{"compound": "K2SnPbF6", "space_group": "Pm", "method": "PBEsol", "highest zone-center phonon frequency of the computed cell [1/cm]": 481.6}
{"compound": "Sr2HfTiO6", "space_group": "I4/m", "method": "SevenNet-0 (machine-learned potential)", "highest zone-center phonon frequency of the computed cell [1/cm]": 793.0}
{"compound": "Sr9PN5", "space_group": "Cm", "method": "r2SCAN", "highest zone-center phonon frequency of the computed cell [1/cm]": 470.1, "ΔE_mix vs. C2/m Sr3N2 and C2/m Sr3P2 [meV atom⁻¹]": 30.18}
{"compound": "CdHg3Se4", "space_group": "Cm", "method": "r2SCAN", "highest zone-center phonon frequency of the computed cell [1/cm]": 177.9, "ΔE_mix vs. P63mc CdSe and P63mc HgSe [meV atom⁻¹]": 3.111}
{"compound": "SrTiN2", "space_group": "I-42d", "method": "PBEsol", "highest zone-center phonon frequency of the computed cell [1/cm]": 818.4}
{"compound": "Ca2AlGaO5", "space_group": "Cm", "method": "HSE06", "highest zone-center phonon frequency of the computed cell [1/cm]": 804.6, "ΔE_mix vs. Fmmm Ca2Al2O5 and Fmmm Ca2Ga2O5 [meV atom⁻¹]": 1.021}
{"compound": "ZnSnO2", "space_group": "I4mm", "method": "r2SCAN", "highest zone-center phonon frequency of the computed cell [1/cm]": 632.9}
{"compound": "La2TaNbO8", "space_group": "Cm", "method": "r2SCAN", "highest zone-center phonon frequency of the computed cell [1/cm]": 815.4, "ΔE_mix vs. Cmc21 LaTaO4 and Cmc21 LaNbO4 [meV atom⁻¹]": 0.476}
{"compound": "Ca2ZnH3O3F3", "space_group": "Cm", "method": "r2SCAN", "highest zone-center phonon frequency of the computed cell [1/cm]": 3590}